First-principles data

Formula & Space group & System & Method & Result \\
\hline
Cu2Mn(PO4)2 & No. 1 & - & r2SCAN+U & shear elastic modulus 40.6 GPa; Young modulus 105 GPa; Poisson's ratio ν 0.29; crystallographic density D_x 4.17 g cm⁻³; modulus of hydrostatic compression 75.7 GPa; universal elastic anisotropy (A_U) 1.8 \\
Sc3S2 & No. 166 & treated as non-magnetic & r2SCAN meta-GGA & shear elastic modulus 54.1 GPa; Young modulus 135 GPa \\
Ba3RhC4 & C2/m & - & r2SCAN meta-GGA & shear elastic modulus 16.7 GPa; Young modulus 44.7 GPa; Poisson's ratio ν 0.34; crystallographic density D_x 5.36 g cm⁻³; modulus of hydrostatic compression 44.9 GPa; universal elastic anisotropy (A_U) 5.8 \\
YV6Sn6 & P6/mmm & - & r2SCAN meta-GGA & shear elastic modulus 88.3 GPa; Young modulus 216 GPa; Poisson's ratio ν 0.22; crystallographic density D_x 7.67 g cm⁻³; modulus of hydrostatic compression 129 GPa; universal elastic anisotropy (A_U) 0.05 \\